Computed values

Calculations on MgZn3S2SeTe (space group Pm, no. 6) with r2SCAN meta-GGA yield an E_f of -0.9 eV atom⁻¹.